Calculated properties

Compound  Space group  Functional  Result
Sr2Mg5Al5 intermetallic  Pmmm, no. 47  r2SCAN  unscreened Drude ħω_p 5.00 eV; lowest principal unscreened plasma frequency 4.10 eV; ħω of the lowest plasmon 11.76 eV; −ε′/ε″ (633 nm) 0.41; absorptance averaged over the solar spectrum in the opaque limit 31 %; T_lum (film thickness 10 nm) 18 %
Ba2ZnGa3 intermetallic  Cm, no. 8  r2SCAN  unscreened Drude ħω_p 3.18 eV; lowest principal unscreened plasma frequency 2.96 eV; ħω of the lowest plasmon 10.80 eV; absorptance averaged over the solar spectrum in the opaque limit 46 %; T_lum (film thickness 10 nm) 18 %; bandwidth of hyperbolic dispersion 0.00 eV